Q: What does DFT-r2SCAN give for Ca7Mg2N6 (C2/m)?
A: The heat capacity C_v at 50 K is 44 J/(mol K), the heat capacity C_v at 100 K is 132 J/(mol K), the heat capacity C_v at 200 K is 258 J/(mol K), the heat capacity C_v at 298 K is 312 J/(mol K), the heat capacity C_v at 600 K is 357 J/(mol K) and the heat capacity C_v at 1000 K is 368 J/(mol K).

Task: estimate the r²SCAN+U result for BiMn(BO3)2 (P-1).
Answer: heat capacity C_v at 50 K 29 J/(mol K), heat capacity C_v at 100 K 71 J/(mol K), heat capacity C_v at 200 K 128 J/(mol K), heat capacity C_v at 298 K 163 J/(mol K), heat capacity C_v at 600 K 214 J/(mol K) and heat capacity C_v at 1000 K 234 J/(mol K)

Task: estimate the DFT-r2SCAN result for Na5AmO6 (C2/m).
Answer: heat capacity C_v at 50 K 36 J/(mol K), heat capacity C_v at 100 K 108 J/(mol K), heat capacity C_v at 200 K 205 J/(mol K), heat capacity C_v at 298 K 247 J/(mol K), heat capacity C_v at 600 K 284 J/(mol K) and heat capacity C_v at 1000 K 294 J/(mol K)

Q: What does r²SCAN+rVV10 give for CuAsS2 (Pnma)?
A: The heat capacity C_v at 50 K is 27.6 J/(mol K), the heat capacity C_v at 100 K is 56.4 J/(mol K), the heat capacity C_v at 200 K is 82.8 J/(mol K), the heat capacity C_v at 298 K is 91.2 J/(mol K), the heat capacity C_v at 600 K is 97.6 J/(mol K) and the heat capacity C_v at 1000 K is 98.8 J/(mol K).

Task: estimate the DFT-r2SCAN result for Ca2Cu2HfS5 (C2/m).
Answer: heat capacity C_v at 50 K 68 J/(mol K), heat capacity C_v at 100 K 144 J/(mol K), heat capacity C_v at 200 K 210 J/(mol K), heat capacity C_v at 298 K 230 J/(mol K), heat capacity C_v at 600 K 244 J/(mol K) and heat capacity C_v at 1000 K 248 J/(mol K)

Task: estimate the DFT-r2SCAN result for Sr2CeO4 (distrontium cerate) (Pbam).
Answer: heat capacity C_v at 50 K 28.7 J/(mol K), heat capacity C_v at 100 K 75.6 J/(mol K), heat capacity C_v at 200 K 129.5 J/(mol K), heat capacity C_v at 298 K 150.5 J/(mol K), heat capacity C_v at 600 K 168.0 J/(mol K) and heat capacity C_v at 1000 K 172.2 J/(mol K)

Task: estimate the DFT-r2SCAN result for Mg3V2O8 (magnesium orthovanadate) (R-3m).
Answer: heat capacity C_v at 50 K 17 J/(mol K), heat capacity C_v at 100 K 75 J/(mol K), heat capacity C_v at 200 K 176 J/(mol K), heat capacity C_v at 298 K 231 J/(mol K), heat capacity C_v at 600 K 292 J/(mol K) and heat capacity C_v at 1000 K 312 J/(mol K)

Task: estimate the r²SCAN+U result for Sr4CrTaO8 (Cmmm).
Answer: heat capacity C_v at 50 K 56 J/(mol K), heat capacity C_v at 100 K 141 J/(mol K), heat capacity C_v at 200 K 239 J/(mol K), heat capacity C_v at 298 K 284 J/(mol K), heat capacity C_v at 600 K 329 J/(mol K) and heat capacity C_v at 1000 K 342 J/(mol K)

Task: estimate the DFT-r2SCAN result for Sr3Lu4O9 (R3).
Answer: heat capacity C_v at 50 K 75 J/(mol K), heat capacity C_v at 100 K 174 J/(mol K), heat capacity C_v at 200 K 286 J/(mol K), heat capacity C_v at 298 K 336 J/(mol K), heat capacity C_v at 600 K 381 J/(mol K) and heat capacity C_v at 1000 K 392 J/(mol K)

Q: What does r²SCAN+U give for orthorhombic perovskite dysprosium cobaltite (DyCoO3)?
A: The heat capacity C_v at 50 K is 12.0 J/(mol K), the heat capacity C_v at 100 K is 33.0 J/(mol K), the heat capacity C_v at 200 K is 71.0 J/(mol K), the heat capacity C_v at 298 K is 93.0 J/(mol K), the heat capacity C_v at 600 K is 115.0 J/(mol K) and the heat capacity C_v at 1000 K is 121.0 J/(mol K).

Task: estimate the DFT-r2SCAN result for CsReF8 (P4/nmm).
Answer: heat capacity C_v at 50 K 75 J/(mol K), heat capacity C_v at 100 K 102 J/(mol K), heat capacity C_v at 200 K 161 J/(mol K), heat capacity C_v at 298 K 197 J/(mol K), heat capacity C_v at 600 K 234 J/(mol K) and heat capacity C_v at 1000 K 243 J/(mol K)

Q: What does DFT-r2SCAN give for YRuSi (Pnma)?
A: The heat capacity C_v at 50 K is 16.5 J/(mol K), the heat capacity C_v at 100 K is 42.0 J/(mol K), the heat capacity C_v at 200 K is 62.4 J/(mol K), the heat capacity C_v at 298 K is 68.7 J/(mol K), the heat capacity C_v at 600 K is 73.2 J/(mol K) and the heat capacity C_v at 1000 K is 74.1 J/(mol K).

Task: estimate the DFT-r2SCAN result for YSc(BO3)2 (R-3).
Answer: heat capacity C_v at 50 K 19 J/(mol K), heat capacity C_v at 100 K 61 J/(mol K), heat capacity C_v at 200 K 122 J/(mol K), heat capacity C_v at 298 K 159 J/(mol K), heat capacity C_v at 600 K 212 J/(mol K) and heat capacity C_v at 1000 K 234 J/(mol K)

Task: estimate the DFT-r2SCAN result for BiGaO3 (Pmc21).
Answer: heat capacity C_v at 50 K 21.0 J/(mol K), heat capacity C_v at 100 K 46.5 J/(mol K), heat capacity C_v at 200 K 82.0 J/(mol K), heat capacity C_v at 298 K 99.5 J/(mol K), heat capacity C_v at 600 K 117.0 J/(mol K) and heat capacity C_v at 1000 K 122.0 J/(mol K)

Q: What does r²SCAN+rVV10 give for RbLaSe2 (R-3m)?
A: The heat capacity C_v at 50 K is 50.0 J/(mol K), the heat capacity C_v at 100 K is 81.2 J/(mol K), the heat capacity C_v at 200 K is 94.4 J/(mol K), the heat capacity C_v at 298 K is 97.2 J/(mol K), the heat capacity C_v at 600 K is 99.2 J/(mol K) and the heat capacity C_v at 1000 K is 99.6 J/(mol K).

Q: What does DFT-r2SCAN give for Ca4O3F2 (C2/m)?
A: The heat capacity C_v at 50 K is 18.0 J/(mol K), the heat capacity C_v at 100 K is 77.4 J/(mol K), the heat capacity C_v at 200 K is 159.3 J/(mol K), the heat capacity C_v at 298 K is 189.9 J/(mol K), the heat capacity C_v at 600 K is 215.1 J/(mol K) and the heat capacity C_v at 1000 K is 221.4 J/(mol K).

Q: What does DFT-r2SCAN give for LiSr2NH2 (Pnma)?
A: The heat capacity C_v at 50 K is 23.4 J/(mol K), the heat capacity C_v at 100 K is 50.4 J/(mol K), the heat capacity C_v at 200 K is 86.4 J/(mol K), the heat capacity C_v at 298 K is 108.6 J/(mol K), the heat capacity C_v at 600 K is 135.6 J/(mol K) and the heat capacity C_v at 1000 K is 144.0 J/(mol K).

Task: estimate the r²SCAN+U result for Ba2BiFeO6 (Fm-3m).
Answer: heat capacity C_v at 50 K 46 J/(mol K), heat capacity C_v at 100 K 112 J/(mol K), heat capacity C_v at 200 K 184 J/(mol K), heat capacity C_v at 298 K 213 J/(mol K), heat capacity C_v at 600 K 239 J/(mol K) and heat capacity C_v at 1000 K 246 J/(mol K)

Task: estimate the r²SCAN+rVV10 result for Ag3VSe2S2 (Cmm2).
Answer: heat capacity C_v at 50 K 72.0 J/(mol K), heat capacity C_v at 100 K 124.0 J/(mol K), heat capacity C_v at 200 K 169.6 J/(mol K), heat capacity C_v at 298 K 184.8 J/(mol K), heat capacity C_v at 600 K 195.2 J/(mol K) and heat capacity C_v at 1000 K 198.4 J/(mol K)

Q: What does DFT-r2SCAN give for GdSF (gadolinium fluorosulfide) (P4/nmm)?
A: The heat capacity C_v at 50 K is 14.4 J/(mol K), the heat capacity C_v at 100 K is 37.8 J/(mol K), the heat capacity C_v at 200 K is 60.6 J/(mol K), the heat capacity C_v at 298 K is 67.8 J/(mol K), the heat capacity C_v at 600 K is 72.9 J/(mol K) and the heat capacity C_v at 1000 K is 74.1 J/(mol K).

Task: estimate the DFT-r2SCAN result for Na2Tm2B2TeO10 (P21/c).
Answer: heat capacity C_v at 50 K 48 J/(mol K), heat capacity C_v at 100 K 129 J/(mol K), heat capacity C_v at 200 K 236 J/(mol K), heat capacity C_v at 298 K 296 J/(mol K), heat capacity C_v at 600 K 374 J/(mol K) and heat capacity C_v at 1000 K 403 J/(mol K)

Q: What does DFT-r2SCAN give for ScSeS (P-1)?
A: The heat capacity C_v at 50 K is 18.9 J/(mol K), the heat capacity C_v at 100 K is 42.9 J/(mol K), the heat capacity C_v at 200 K is 63.0 J/(mol K), the heat capacity C_v at 298 K is 69.0 J/(mol K), the heat capacity C_v at 600 K is 73.2 J/(mol K) and the heat capacity C_v at 1000 K is 74.4 J/(mol K).

Task: estimate the r²SCAN+rVV10 result for Ba2GeP2 (P21/c).
Answer: heat capacity C_v at 50 K 47.5 J/(mol K), heat capacity C_v at 100 K 84.5 J/(mol K), heat capacity C_v at 200 K 110.0 J/(mol K), heat capacity C_v at 298 K 117.5 J/(mol K), heat capacity C_v at 600 K 123.0 J/(mol K) and heat capacity C_v at 1000 K 124.0 J/(mol K)

Q: What does r²SCAN+rVV10 give for Cu3TaTe3Se (R3m)?
A: The heat capacity C_v at 50 K is 76.8 J/(mol K), the heat capacity C_v at 100 K is 143.2 J/(mol K), the heat capacity C_v at 200 K is 181.6 J/(mol K), the heat capacity C_v at 298 K is 191.2 J/(mol K), the heat capacity C_v at 600 K is 197.6 J/(mol K) and the heat capacity C_v at 1000 K is 198.4 J/(mol K).

Q: What does DFT-r2SCAN give for M'-YTaO4 (P2/c)?
A: The heat capacity C_v at 50 K is 15.6 J/(mol K), the heat capacity C_v at 100 K is 46.8 J/(mol K), the heat capacity C_v at 200 K is 90.0 J/(mol K), the heat capacity C_v at 298 K is 112.8 J/(mol K), the heat capacity C_v at 600 K is 138.0 J/(mol K) and the heat capacity C_v at 1000 K is 145.2 J/(mol K).

Task: estimate the DFT-r2SCAN result for Ge2SiO6 (C2/c).
Answer: heat capacity C_v at 50 K 27.9 J/(mol K), heat capacity C_v at 100 K 63.9 J/(mol K), heat capacity C_v at 200 K 114.3 J/(mol K), heat capacity C_v at 298 K 147.6 J/(mol K), heat capacity C_v at 600 K 195.3 J/(mol K) and heat capacity C_v at 1000 K 212.4 J/(mol K)

Task: estimate the r²SCAN+rVV10 result for La2YScSe6 (P21/c).
Answer: heat capacity C_v at 50 K 99 J/(mol K), heat capacity C_v at 100 K 181 J/(mol K), heat capacity C_v at 200 K 228 J/(mol K), heat capacity C_v at 298 K 239 J/(mol K), heat capacity C_v at 600 K 247 J/(mol K) and heat capacity C_v at 1000 K 249 J/(mol K)

Q: What does DFT-r2SCAN give for CsHIF7 (P-1)?
A: The heat capacity C_v at 50 K is 77 J/(mol K), the heat capacity C_v at 100 K is 123 J/(mol K), the heat capacity C_v at 200 K is 173 J/(mol K), the heat capacity C_v at 298 K is 197 J/(mol K), the heat capacity C_v at 600 K is 226 J/(mol K) and the heat capacity C_v at 1000 K is 238 J/(mol K).

Task: estimate the r²SCAN+U result for TmFeO3 (thulium orthoferrite) (Pnma).
Answer: heat capacity C_v at 50 K 15.5 J/(mol K), heat capacity C_v at 100 K 39.5 J/(mol K), heat capacity C_v at 200 K 78.5 J/(mol K), heat capacity C_v at 298 K 98.0 J/(mol K), heat capacity C_v at 600 K 117.0 J/(mol K) and heat capacity C_v at 1000 K 122.0 J/(mol K)

Q: What does DFT-r2SCAN give for ZnC4O4·2H2O (C2/c)?
A: The heat capacity C_v at 50 K is 40 J/(mol K), the heat capacity C_v at 100 K is 96 J/(mol K), the heat capacity C_v at 200 K is 160 J/(mol K), the heat capacity C_v at 298 K is 202 J/(mol K), the heat capacity C_v at 600 K is 273 J/(mol K) and the heat capacity C_v at 1000 K is 315 J/(mol K).

Q: What does DFT-r2SCAN give for RhSnS (P21/c)?
A: The heat capacity C_v at 50 K is 15.3 J/(mol K), the heat capacity C_v at 100 K is 40.2 J/(mol K), the heat capacity C_v at 200 K is 61.5 J/(mol K), the heat capacity C_v at 298 K is 68.4 J/(mol K), the heat capacity C_v at 600 K is 73.2 J/(mol K) and the heat capacity C_v at 1000 K is 74.1 J/(mol K).

Q: What does DFT-r2SCAN give for PdSnF6 (P-31c)?
A: The heat capacity C_v at 50 K is 38.4 J/(mol K), the heat capacity C_v at 100 K is 87.2 J/(mol K), the heat capacity C_v at 200 K is 143.2 J/(mol K), the heat capacity C_v at 298 K is 168.0 J/(mol K), the heat capacity C_v at 600 K is 190.4 J/(mol K) and the heat capacity C_v at 1000 K is 196.0 J/(mol K).